Computed values

r2SCAN meta-GGA run on SnRh₃LaB in Cmcm finished: nearest neighbours (Rh–B) = 2.05 Å, nearest neighbours (Rh–Sn) = 2.56 Å, nearest neighbours (La–Rh) = 3.06 Å
r2SCAN meta-GGA run on AuY₂ in Cmc2₁ finished: nearest neighbours (Y–Au) = 2.94 Å